| crystal | symmetry | method | remark | result |
|---|---|---|---|---|
| tetragonal MgAg2SnSe4 | #82 | PBEsol+SOC | - | cell volume V 427.0 Å³; number of atoms in the cell 16; volume per atom 26.69 Å³ |
| YAlTeO6 | P-31c | r²SCAN | - | cell volume V (18 atoms) 213.5 Å³ |
| orthorhombic Zn2Hg3SeTe4 | #71 | PET-OMat-S (machine-learned potential) | - | cell volume V (20 atoms) 525.0 Å³; volume per atom 26.25 Å³ |
| monoclinic CuMg2GaS4 | #7 | r2SCAN+rVV10 | - | cell volume V (Z = 2) 326.6 Å³; volume per atom 20.41 Å³ |
| orthorhombic VMo5 | #65 | PET-OMat-S (machine-learned potential) | - | cell volume V (Z = 2) 184.5 Å³ |
| tetragonal AgLa2 | #123 | HSE06 | - | cell volume V (6 atoms) 191.4 Å³; volume per atom 31.89 Å³ |
| trigonal YGa2N3 | #156 | MACE-MPA-0+D3(BJ) (machine-learned potential) | - | cell volume V 162.8 Å³; number of formula units Z 2; volume per atom 13.57 Å³ |
| orthorhombic SnGeO4 | #65 | PBEsol | - | cell volume V 129.3 Å³; number of formula units Z 2; volume per atom 10.78 Å³ |
| monoclinic Hf2TiTe4 | #12 | r2SCAN+rVV10 | - | cell volume V 362.7 Å³; number of atoms in the cell 14 |
| rhombohedral In2ScBN4 | #160 | PBEsol | - | cell volume V (hexagonal axes) 307.6 Å³; number of atoms in the cell 24; volume per atom 12.82 Å³ |
| rhombohedral Mn2S3 | #167 | PET-OMat-S (machine-learned potential) | not the ground state | cell volume V (hexagonal axes) 460.3 Å³; number of atoms in the cell 30; volume per atom 15.34 Å³ |
| rhombohedral LuNi2TaO6 | #146 | r²SCAN | - | cell volume V (hexagonal axes, 30 atoms) 336.5 Å³ |
| tetragonal Cs3AuI2 | #139 | r2SCAN-L | - | cell volume V 663.8 Å³; number of formula units Z 2 |
| InAlPSb | Cm | PBEsol | - | cell volume V 431.1 Å³; number of atoms in the cell 16 |
| V3Mn2Ni | P4/mmm | r²SCAN | - | cell volume V (6 atoms) 76.80 Å³ |
| orthorhombic Ga2GeO5 | #58 | r2SCAN+rVV10 | - | cell volume V (Z = 4) 389.8 Å³; volume per atom 12.18 Å³ |